Calculated properties

Q: What does v2-sregTM give for B2 NiMn?
A: The magnetic moment is 4.45 μB per formula unit.

Task: estimate the PBEsol result for AuCdSb in F-43m.
Answer: total magnetic moment per formula unit 0.00 μB

Task: estimate the r2SCAN result for Na3TbCl6 in R3 (remark: 4f moments left out).
Answer: magnetic moment per formula unit 0.00 μB

Task: estimate the r2SCAN+rVV10 result for Sb₄Te₂SeS₃ in Pmc2₁, #26.
Answer: net magnetic moment 0.00 μB per formula unit

Q: What does PBE give for mercuric sulfide (HgS) in R3m, #160?
A: The magnetic moment per formula unit is 0.00 μB.

Task: estimate the r2SCAN result for Sc₂TiIr₅B₂ in P4/mbm, #127.
Answer: net magnetic moment 0.00 μB/formula unit

Q: What does r2SCAN+rVV10 give for Si2H5O(OH) in P21?
A: The net magnetic moment is 0.00 μB per formula unit.

Task: estimate the PBEsol result for Cs₂LiCrBr₆ in P3̄m1, #164 (remark: other calculations of this phase find no net moment).
Answer: total magnetic moment 3.0 μB per formula unit

Task: estimate the r2SCAN result for PuFeAl₄ in Pmma, #51.
Answer: magnetic moment 0.00 μB per formula unit

Q: What does HSE06 give for MnNiGe in Pnma, #62?
A: The total magnetic moment is 3.45 μB per formula unit.

Q: What does HSE06 give for TaOsZnAl in F-43m?
A: The net moment per formula unit is 0.00 μB.

Task: estimate the r2SCAN result for LiSbSe₂ in I4₁/amd, #141.
Answer: total magnetic moment 0.00 μB per formula unit